CoTiTaO6 [P4_2nm, no. 102] by r2SCAN+U → average net Bader charge per Co atom 1.60 e, average net Bader charge per Ti atom 2.42 e, average net Bader charge per Ta atom 3.05 e, average net Bader charge per O atom -1.18 e
La2CrB10 [Pbam, no. 55] by r²SCAN → average net Bader charge per La atom 1.72 e, average net Bader charge per Cr atom 0.85 e, average net Bader charge per B atom -0.43 e
La2Ir [P-3m1] by r2SCAN+rVV10 → average net Bader charge per La atom 1.02 e, average net Bader charge per Ir atom -2.04 e
PaRu3 [Pm-3m, no. 221] by r²SCAN → average net Bader charge per Pa atom 1.42 e, average net Bader charge per Ru atom -0.47 e